Calculated properties

Formula, Symmetry, Case, Theory, Remark, Surface IP [eV]
cubic Ir3Si7, Im-3m, "(110) slab, IrSi-terminated, with Si beneath, from the bulk band edges", HSE, -, 5.0
Bi4Sb2S9, C2/c, "(11-1) surface, ending in half a plane of Bi2S2 over S, from the bulk band edges", HSE, -, 5.5
hexagonal BN, P6_3/mmc, "(0001) slab, BN-terminated, with BN beneath, from the bulk band edges", HSE, -, 6.2
tetragonal BeSiSb2, I-42d, "(001) slab, terminated by a half layer of Sb, with BeSi beneath, from the bulk band edges", HSE, -, 4.8
Ge4SeS3, Pm, "(001) surface, ending in S over Ge, Ge and Se, from the bulk band edges", r2SCAN+rVV10, -, 5.2
monoclinic Ba2CaIn2P4, C2/m, "(001) slab, Ba-terminated, with P beneath, from the bulk band edges", HSE, "The ionisation energy lies outside the usual range, so it may be wrong", 1.9
rhombohedral AgInS2, R-3m, "(10-11) slab, terminated by a half layer of Ag, with S beneath, from the bulk band edges", HSE, -, 6.1
hexagonal La3CuSiS7, P6_3, (10-10) slab, r²SCAN, -, 5.6